Simulation summary

Calculations on rhombohedral Ni3B7O13I (R3c) with r²SCAN+U yield a unit cell volume (hexagonal axes, 144 atoms) of 1326 Å³.

With PBE, we obtain for trigonal K2NaNb3Se9 (P3m1) a unit cell volume (Z = 1) of 416.3 Å³.

With MACE-MPA-0 (machine-learned potential), we obtain for trigonal AlGa3N2Sb2 (P3m1) a unit cell volume of 150.7 Å³, a number of formula units Z of 1 and a volume per atom of 18.84 Å³.

With PBE, we obtain for zinc-blende cadmium telluride a unit cell volume (Z = 4) of 287.2 Å³.

With PBE, we obtain for tetragonal NbRhCoAl (P4mm) a unit cell volume of 55.16 Å³ and a number of atoms in the cell of 4.

Calculations on monoclinic Sb4Te3Se3 (Cm) with r²SCAN+rVV10 yield a unit cell volume of 601.8 Å³ and a number of formula units Z of 2.

With PET-OMat-S (machine-learned potential), we obtain for rhombohedral CrNbN2 (R-3m) a unit cell volume (hexagonal axes) of 118.1 Å³ and a number of atoms in the cell of 12.

With r2SCAN, we obtain for ScNbFeAl3 (P-3m1) a unit cell volume (12 atoms) of 192.2 Å³ and a volume per atom of 16.02 Å³.

Calculations on rhombohedral LuSF (R-3m) with r2SCAN yield a unit cell volume (hexagonal axes) of 330.1 Å³ and a number of formula units Z of 6.

With r2SCAN, we obtain for monoclinic TaW3Ag (Cm) a unit cell volume (10 atoms) of 165.1 Å³.

With r2SCAN, we obtain for cubic K3AcO3 (Pm-3m) a unit cell volume (Z = 1) of 147.1 Å³.

Calculations on cubic MgHfF6 (Fm-3m) with PET-MAD-S 1.6+D3(BJ) (machine-learned potential) yield a unit cell volume (Z = 4) of 500.6 Å³.

With r2SCAN, we obtain for TaAs (P-62m) a unit cell volume (Z = 3) of 119.4 Å³.

With PET-MAD-S 1.6 (machine-learned potential), we obtain for rhombohedral ScCuAl4Ge2 (R-3m) a unit cell volume (hexagonal axes) of 429.7 Å³ and a number of atoms in the cell of 24.

Calculations on tetragonal NbW3 (P4/mmm) with PBEsol yield a unit cell volume of 64.10 Å³ and a number of formula units Z of 1.

Calculations on Al4B6O15 (R3) with r²SCAN0 yield a unit cell volume (hexagonal axes) of 721.5 Å³, a number of formula units Z of 3 and a volume per atom of 9.620 Å³.

With PET-OMAD-S+D3(BJ) (machine-learned potential), we obtain for monoclinic Ga5As3Sb2 (C2) a unit cell volume of 480.6 Å³, a number of formula units Z of 2 and a volume per atom of 24.03 Å³.

Calculations on Mg4InPSe4 (Pmn21) with r²SCAN+rVV10 yield a unit cell volume of 2074 Å³ and a number of atoms in the cell of 80.

Calculations on orthorhombic Sc2AlN3 (Immm) with PET-OMat-S (machine-learned potential) yield a unit cell volume of 127.2 Å³ and a number of atoms in the cell of 12.

Calculations on HfRh2Sn2 (Pmmn) with r2SCAN yield a unit cell volume of 193.9 Å³ and a number of formula units Z of 2.

Calculations on monoclinic Ga3Te2S (C2/m) with r²SCAN+D3(BJ) yield a unit cell volume (Z = 4) of 676.3 Å³ and a volume per atom of 28.18 Å³.

With LDA, we obtain for CaCo2As2 (P-3m1) a unit cell volume (5 atoms) of 83.15 Å³.

With HSE06, we obtain for orthorhombic InGaPAs (Pmm2) a unit cell volume of 290.2 Å³ and a number of formula units Z of 3.

Calculations on monoclinic EuPtTiTe5 (Pm) with r2SCAN yield a unit cell volume of 482.7 Å³ and a number of atoms in the cell of 16.